Simulation summary

formula  space group  functional  result
tetragonal Au₃LiZn₂  P4/mmm  PET-OMAD-S (machine-learned potential)  cell volume 89.66 Å³; number of formula units Z 1
triclinic Bi₂CuInO₆  P-1  r²SCAN+rVV10  cell volume V (Z = 1) 133.6 Å³; volume per atom 13.36 Å³
B1 RbBr  -  LAK  unit cell volume (Z = 4) 325.3 Å³; volume per atom 40.66 Å³
tetragonal Sr₂TiNbO₆  P4/mmm  DFT (PBEsol)  unit cell volume 124.2 Å³; number of formula units Z 1
orthorhombic Fe₂CoCu  Cmmm  DFT (PBE)  volume of the conventional unit cell (Z = 2) 92.58 Å³
cubic BaZrO₃  -  DFT (PBEsol)  volume of the unit cell 74.57 Å³; number of formula units Z 1; volume per atom 14.91 Å³
cubic Cd₃MgO  Pm-3m  DFT (PBEsol)  conventional cell volume (Z = 1) 99.01 Å³
tetragonal VGaAl  I4/mmm  DFT (r2SCAN)  unit cell volume 182.5 Å³; number of atoms in the cell 12